First-principles data

Formula, Space group, Method, Result
WPd6In, P4/mmm, r2SCAN meta-GGA, E_hull 50 meV per atom; cohesive energy 4.62 eV/atom; density of states at the Fermi energy 0.55 per eV per atom; unrenormalized Sommerfeld coefficient γ_0 10.40 mJ/(mol K²); density ρ 12.63 g/cm^3; ΔH_f (incl. SOC) -0.245 eV/atom
MnV₂Se₄, "C2/m, no. 12", r2SCAN meta-GGA, "constant-volume heat capacity (Cv, 50 K) 45.5 J/(mol K); constant-volume heat capacity (Cv, 100 K) 109.2 J/(mol K); constant-volume heat capacity (Cv, 200 K) 152.6 J/(mol K); constant-volume heat capacity (Cv, 298 K) 163.8 J/(mol K); constant-volume heat capacity (Cv, 600 K) 172.2 J/(mol K); constant-volume heat capacity (Cv, 1000 K) 173.6 J/(mol K)"